We ran r²SCAN+SOC on electrons in AgBO2 [I-42d] and found that its S (300 K, doping 1e+18 cm⁻³) is -400 uV/K, its S (300 K, doping 1e+19 cm⁻³) is -210 uV/K and its S (300 K, doping 1e+20 cm⁻³) is -67 uV/K.
We ran r²SCAN+SOC on holes in the valence band of monoclinic HfZr2Pd4As4 [Pm, #6] (remark: The undoped crystal's own electrons and holes change the coefficient by 10 μV/K or more up to 10²⁰ per cm³ at 300 K, up to 10²¹ at 600 K and up to 10²¹ at 900 K, and the second set's often at heavier doping and lower temperature too. Those values, of which some even have their sign reversed, hang on the overlap, and on giving electrons and holes the same relaxation time. r2SCAN can close a real gap. HSE06 gives these bands no gap) and found that its S (300 K, doping 1e+18 cm⁻³) is -7 uV/K, its S (300 K, doping 1e+19 cm⁻³) is -7 uV/K, its S (300 K, doping 1e+20 cm⁻³) is -2 uV/K and its S (300 K, doping 1e+21 cm⁻³) is 30 uV/K.
When CB electrons in monoclinic Al(SO4)F [C2/c, #15] is calculated with r²SCAN+SOC, the S (300 K, doping 1e+18 cm⁻³) is -412 uV/K, the S (300 K, doping 1e+19 cm⁻³) is -221 uV/K and the S (300 K, doping 1e+20 cm⁻³) is -73 uV/K.
When holes in the valence band of rhombohedral LiAsF6 [R-3, #148] is calculated with HSE06+SOC (remark: The holes are so heavy that they may hop rather than move in bands, which the calculation assumes), the S (300 K, doping 1e+18 cm⁻³) is 909 uV/K, the S (300 K, doping 1e+19 cm⁻³) is 710 uV/K, the S (300 K, doping 1e+20 cm⁻³) is 512 uV/K and the S (300 K, doping 1e+21 cm⁻³) is 312 uV/K.
We ran HSE06+SOC on CB electrons in cubic BaSrMgWO6 [F-43m, #216] and found that its S (300 K, doping 1e+18 cm⁻³) is -659 uV/K, its S (300 K, doping 1e+19 cm⁻³) is -461 uV/K, its S (300 K, doping 1e+20 cm⁻³) is -268 uV/K and its S (300 K, doping 1e+21 cm⁻³) is -108 uV/K.
When holes in the valence band of trigonal HgSnSe [P3m1, #156] is calculated with HSE06+SOC, the S (300 K, doping 1e+18 cm⁻³) is -16 uV/K, the S (300 K, doping 1e+19 cm⁻³) is -16 uV/K, the S (300 K, doping 1e+20 cm⁻³) is -8 uV/K and the S (300 K, doping 1e+21 cm⁻³) is 24 uV/K.
We ran HSE06+SOC on CB electrons in monoclinic CaSn(AsO4)2 [C2/m, #12] and found that its S (300 K, doping 1e+18 cm⁻³) is -393 uV/K, its S (300 K, doping 1e+19 cm⁻³) is -203 uV/K and its S (300 K, doping 1e+20 cm⁻³) is -64 uV/K.
When holes in Sr4LaO(BO3)3 [Cm] is calculated with HSE06+SOC, the S (300 K, doping 1e+18 cm⁻³) is 681 uV/K, the S (300 K, doping 1e+19 cm⁻³) is 483 uV/K, the S (300 K, doping 1e+20 cm⁻³) is 290 uV/K and the S (300 K, doping 1e+21 cm⁻³) is 119 uV/K.